Computed values

SrCa$_3$O$_4$ (space group Pm$\bar{3}$m, #221), Ca$_\text{Sr}$ center, growth conditions giving the lowest defect formation energy by r²SCAN with HSE06 band edges (remark: Its formation energy is below zero at every Fermi level, so either the crystal takes up this defect in bulk, or a competing phase that would limit it isn't listed) => defect formation energy with E$_F$ halfway between the VBM and CBM -0.40 eV
La$_2$RhPtIn$_4$ (space group Amm2, #38) by r²SCAN => free-carrier plasma frequency 3.23 eV, Fermi-surface rms average of v$_F$ 4.11 ×10⁵ m/s, ρλ 21.3 ×10⁻¹⁶ Ω m², minimum plasma energy ħω_p 3.01 eV, ω$_p$,max 3.43 eV, electrical resistivity times electron mean free path (ρ·λ) for transport along the best axis 20.0 ×10⁻¹⁶ Ω m²
CaSi2O5 (space group P-1), (100) surface, ending in O over Si, O and O, from the bulk band edges by HSE => surface electron affinity (EA) 1.18 eV
ScPd2Zn3 (space group P4mm) by HSE => calculated bandgap energy 0.00 eV